First-principles data

| Crystal | Space group | System | Functional | Result |
|---|---|---|---|---|
| Y2HfN | Immm | - | r²SCAN | lowest optical phonon at the zone centre (negative if imaginary) 129.4 cm⁻¹ |
| LaScO2Te | I4mm, No. 107 | - | r²SCAN | lowest optical phonon at the zone centre (negative if imaginary) 66.83 cm⁻¹ |
| NaVNiAs2 | I-4m2, No. 119 | - | MACE-MPA-0 (machine-learned potential) | lowest optical phonon at the zone centre (negative if imaginary) 74.92 cm⁻¹ |
| RhPt2Al4 | R-3m, No. 166 | - | PBEsol | lowest optical phonon at the zone centre (negative if imaginary) 88.96 cm⁻¹; resistivity from phonons at 300 K (in the basal plane) 3.858 μΩ cm; resistivity from phonons at 300 K (along c) 8.357 μΩ cm; electron-phonon coupling constant λ 0.102; electrons' mean free path at 300 K 49.41 nm |
| SnGe5P6 | Cm, No. 8 | at p = 6 GPa | r2SCAN+D3(BJ) | lowest optical phonon at the zone centre (negative if imaginary) 66.25 cm⁻¹ |
| Sr4TeSI2 | P2/m, No. 10 | - | HSE06 | lowest optical phonon at the zone centre (negative if imaginary) 51.00 cm⁻¹ |
| Ti2V3Cu | R-3m, No. 166 | - | r²SCAN | lowest optical phonon at the zone centre (negative if imaginary) 118.1 cm⁻¹ |
| Sc2Ga2AlAs5 | I-4m2 | - | r²SCAN | lowest optical phonon at the zone centre (negative if imaginary) 26.92 cm⁻¹ |